DFT results

compound  space group  method  result
NiGeSe  P21/c, #14  r²SCAN  mean net atomic charge of Ni from Bader analysis 0.05 e; mean net atomic charge of Ge from Bader analysis 0.45 e; mean net atomic charge of Se from Bader analysis -0.50 e
PtRhF6  C2, #5  r²SCAN  mean net atomic charge of Pt from Bader analysis 1.70 e; mean net atomic charge of Rh from Bader analysis 1.71 e; mean net atomic charge of F from Bader analysis -0.57 e
C4HF3N2O  P21/c  r²SCAN+rVV10  mean net atomic charge of C from Bader analysis 1.05 e; mean net atomic charge of H from Bader analysis 0.55 e; mean net atomic charge of O from Bader analysis -1.24 e; mean net atomic charge of N from Bader analysis -0.77 e; mean net atomic charge of F from Bader analysis -0.67 e
La2Ag3ZnIn4  P-4m2, #115  r²SCAN  mean net atomic charge of La from Bader analysis 1.55 e; mean net atomic charge of Ag from Bader analysis -0.77 e; mean net atomic charge of Zn from Bader analysis -0.25 e; mean net atomic charge of In from Bader analysis -0.13 e
CeI3Br  Cmcm, #63  r²SCAN+rVV10  mean net atomic charge of Ce from Bader analysis 1.88 e; mean net atomic charge of I from Bader analysis -0.46 e; mean net atomic charge of Br from Bader analysis -0.51 e
Cu2PuS3  P21/m, #11  r²SCAN+rVV10  mean net atomic charge of Cu from Bader analysis 0.54 e; mean net atomic charge of Pu from Bader analysis 1.82 e; mean net atomic charge of S from Bader analysis -0.97 e
Cm2SiO4(CO3)  P-1  r²SCAN  mean net Bader charge per curium atom 2.24 e; mean net atomic charge of Si from Bader analysis 3.30 e; mean net atomic charge of C from Bader analysis 2.40 e; mean net atomic charge of O from Bader analysis -1.45 e
Y3Sc2Cu3  Immm  r²SCAN  mean net atomic charge of Y from Bader analysis 1.42 e; mean net atomic charge of Cu from Bader analysis -1.77 e
Na2Ni3(PO4)2(OH)2  C2/m, #12  r²SCAN+U  mean net atomic charge of Na from Bader analysis 0.90 e; mean net atomic charge of Ni from Bader analysis 1.38 e; mean net atomic charge of H from Bader analysis 0.64 e; mean net atomic charge of P from Bader analysis 3.85 e; mean net atomic charge of O from Bader analysis -1.49 e
NiCu5Au6  Immm, #71  r²SCAN  mean net atomic charge of Ni from Bader analysis 0.29 e; mean net atomic charge of Cu from Bader analysis 0.36 e; mean net atomic charge of Au from Bader analysis -0.35 e
Zr3Ru2  P4/mmm, #123  r²SCAN  mean net atomic charge of Zr from Bader analysis 1.07 e; mean net atomic charge of Ru from Bader analysis -1.61 e
SrMg11  I41/amd, #141  r²SCAN  mean net atomic charge of Sr from Bader analysis 1.33 e
Ba2Ca3Si4  C2/m, #12  r²SCAN  mean net atomic charge of Ba from Bader analysis 1.15 e; mean net atomic charge of Ca from Bader analysis 1.28 e; mean net atomic charge of Si from Bader analysis -1.53 e
Al12Si  Im-3, #204  r²SCAN  mean net atomic charge of Al from Bader analysis 0.21 e; mean net atomic charge of Si from Bader analysis -2.51 e
Ti3Cu2O  P4132, #213  r²SCAN  mean net atomic charge of Ti from Bader analysis 1.18 e; mean net atomic charge of Cu from Bader analysis -1.03 e; mean net atomic charge of O from Bader analysis -1.48 e
Sc2MgAg  P4/mmm, #123  r²SCAN  mean net atomic charge of Sc from Bader analysis 1.29 e; mean net atomic charge of Ag from Bader analysis -2.58 e
Y4GaCTe  Cmcm  r²SCAN  mean net atomic charge of Y from Bader analysis 1.57 e; mean net atomic charge of Ga from Bader analysis -2.27 e; mean net atomic charge of C from Bader analysis -2.32 e; mean net atomic charge of Te from Bader analysis -1.70 e
AgZn4In  F-43m, #216  r²SCAN  mean net atomic charge of Ag from Bader analysis -0.15 e; mean net atomic charge of Zn from Bader analysis -0.02 e; mean net atomic charge of In from Bader analysis 0.24 e
BaMnSbF  P4/nmm  r²SCAN+rVV10  mean net atomic charge of Ba from Bader analysis 1.55 e; mean net atomic charge of Mn from Bader analysis 0.67 e; mean net atomic charge of Sb from Bader analysis -1.35 e; mean net atomic charge of F from Bader analysis -0.86 e
CePN3  Cmcm, #63  r²SCAN  mean net atomic charge of Ce from Bader analysis 2.24 e; mean net atomic charge of P from Bader analysis 3.60 e; mean net atomic charge of N from Bader analysis -1.95 e
YRuAl  Pnma, #62  r²SCAN  mean net atomic charge of Y from Bader analysis 1.57 e; mean net atomic charge of Ru from Bader analysis -2.79 e; mean net atomic charge of Al from Bader analysis 1.21 e
YCoIn4  Cmcm, #63  r²SCAN  mean net atomic charge of Y from Bader analysis 1.60 e; mean net atomic charge of Co from Bader analysis -0.65 e; mean net atomic charge of In from Bader analysis -0.24 e
Li2AgSnF8  Cmmm, #65  r²SCAN  mean net atomic charge of Li from Bader analysis 0.93 e; mean net atomic charge of Ag from Bader analysis 1.28 e; mean net atomic charge of Sn from Bader analysis 2.84 e; mean net atomic charge of F from Bader analysis -0.75 e
YMg2Cu4  I4/mmm, #139  r²SCAN  mean net atomic charge of Y from Bader analysis 1.68 e; mean net atomic charge of Mg from Bader analysis 1.51 e; mean net atomic charge of Cu from Bader analysis -1.17 e
ScRhCl6  C2, #5  r²SCAN+rVV10  mean net atomic charge of Sc from Bader analysis 2.01 e; mean net atomic charge of Rh from Bader analysis 1.01 e; mean net atomic charge of Cl from Bader analysis -0.50 e
MgPdPt  Pnma, #62  r²SCAN  mean net atomic charge of Mg from Bader analysis 1.62 e; mean net atomic charge of Pd from Bader analysis -0.60 e; mean net atomic charge of Pt from Bader analysis -1.02 e
NaAcTi2O6  Imm2, #44  r²SCAN  mean net atomic charge of Na from Bader analysis 0.90 e; mean net atomic charge of Ac from Bader analysis 2.30 e; mean net atomic charge of Ti from Bader analysis 2.33 e; mean net atomic charge of O from Bader analysis -1.31 e
KCuF6  R-3m, #166  r²SCAN  mean net atomic charge of K from Bader analysis 0.93 e; mean net atomic charge of Cu from Bader analysis 1.91 e; mean net atomic charge of F from Bader analysis -0.47 e
LaScGe3  P63/mmc, #194  r²SCAN  mean net atomic charge of La from Bader analysis 1.57 e; mean net atomic charge of Sc from Bader analysis 1.43 e; mean net atomic charge of Ge from Bader analysis -1.00 e
ScCoPdSn  F-43m  r²SCAN  mean net atomic charge of Sc from Bader analysis 1.53 e; mean net atomic charge of Co from Bader analysis -0.37 e; mean net atomic charge of Pd from Bader analysis -1.10 e; mean net atomic charge of Sn from Bader analysis -0.06 e
Sr2Ag3In4Al  P-4m2, #115  r²SCAN  mean net atomic charge of Sr from Bader analysis 1.41 e; mean net atomic charge of Ag from Bader analysis -0.72 e; mean net atomic charge of In from Bader analysis -0.28 e; mean net atomic charge of Al from Bader analysis 0.46 e
BaCo3O6  C2/m, #12  r²SCAN+U  mean net atomic charge of Ba from Bader analysis 1.68 e; mean net atomic charge of Co from Bader analysis 1.55 e; mean net atomic charge of O from Bader analysis -1.05 e